Computed values

trigonal ZnMnAsO₆ (space group P-31c, #163); r2SCAN+U; resistivity–mean free path product along the worst axis: 70.0 ×10⁻¹⁶ Ω m²; current spin polarisation P: 100 %
orthorhombic YIr₂Ge₄ (space group Pnma, #62); r²SCAN; resistivity–mean free path product along the worst axis: 79.4 ×10⁻¹⁶ Ω m²
rhombohedral Mn₃VS₆ (space group R3, #146); r²SCAN; resistivity–mean free path product along the worst axis: 94.1 ×10⁻¹⁶ Ω m²; current spin polarisation P: 100 %
FrRb2As (space group Cmcm); r2SCAN+rVV10; resistivity–mean free path product along the worst axis: 524 ×10⁻¹⁶ Ω m²
hexagonal Y₃PdGa₃Si₂ (space group P-62m, #189); r²SCAN; resistivity–mean free path product along the worst axis: 24.9 ×10⁻¹⁶ Ω m²
tetragonal CaMg₄In₂ (space group P4₂/mnm, #136); r²SCAN; resistivity–mean free path product along the worst axis: 25.9 ×10⁻¹⁶ Ω m²
Hf4Nb2Ga3C3 (space group C2/c); r²SCAN; resistivity–mean free path product along the worst axis: 31.4 ×10⁻¹⁶ Ω m²
orthorhombic Y₂RuIrZn (space group Imm2, #44); r²SCAN; resistivity–mean free path product along the worst axis: 19.4 ×10⁻¹⁶ Ω m²
hexagonal TaNbSe₄ (space group P-6m2, #187); r2SCAN+rVV10; resistivity–mean free path product along the worst axis: 117 ×10⁻¹⁶ Ω m²; current spin polarisation P: 16 %
tetragonal CaRh₄Si₂ (space group P4₂/mnm, #136); r²SCAN; resistivity–mean free path product along the worst axis: 22.4 ×10⁻¹⁶ Ω m²
orthorhombic WMoNi₆ (space group Pmm2, #25); r²SCAN; resistivity–mean free path product along the worst axis: 24.8 ×10⁻¹⁶ Ω m²
monoclinic Ba₂AlBiAs (space group P2₁/m, #11); r2SCAN+rVV10; resistivity–mean free path product along the worst axis: 313 ×10⁻¹⁶ Ω m²
orthorhombic Pd₃CuZn₂ (space group Cmmm, #65); r²SCAN; resistivity–mean free path product along the worst axis: 15.9 ×10⁻¹⁶ Ω m²
orthorhombic Sc₆Ni₂Sn (space group Immm, #71); r²SCAN; resistivity–mean free path product along the worst axis: 77.7 ×10⁻¹⁶ Ω m²
tetragonal Co₄Ni₅ (space group I4/mmm, #139); r²SCAN; resistivity–mean free path product along the worst axis: 7.54 ×10⁻¹⁶ Ω m²; current spin polarisation P: 66 %
BaAg6Cl12 (space group R-3); r2SCAN+rVV10; resistivity–mean free path product along the worst axis: 71.4 ×10⁻¹⁶ Ω m²
YPd2Ga (space group P63/mmc); r²SCAN; resistivity–mean free path product along the worst axis: 16.1 ×10⁻¹⁶ Ω m²
Y3Pt9GaB2 (space group P-3m1); r²SCAN; resistivity–mean free path product along the worst axis: 61.3 ×10⁻¹⁶ Ω m²
tetragonal YRhAu₂ (space group I-4m2, #119); r²SCAN; resistivity–mean free path product along the worst axis: 19.6 ×10⁻¹⁶ Ω m²
orthorhombic La₂Fe₉Al (space group Cmmm, #65); r²SCAN; resistivity–mean free path product along the worst axis: 20.1 ×10⁻¹⁶ Ω m²; current spin polarisation P: 33 %
orthorhombic Fe₂Pd₃Pt (space group Cmmm, #65); r²SCAN; resistivity–mean free path product along the worst axis: 12.6 ×10⁻¹⁶ Ω m²; current spin polarisation P: 51 %
tetragonal U₂Pt₂Sn (space group P4₂/mnm, #136); r²SCAN; resistivity–mean free path product along the worst axis: 31.1 ×10⁻¹⁶ Ω m²; current spin polarisation P: -20 %
tetragonal CaReN₂ (space group P4/mmm, #123); r²SCAN; resistivity–mean free path product along the worst axis: 21.4 ×10⁻¹⁶ Ω m²
tetragonal CoRh₄Zn₂Ge (space group P4/mmm, #123); r²SCAN; resistivity–mean free path product along the worst axis: 27.0 ×10⁻¹⁶ Ω m²; current spin polarisation P: 46 %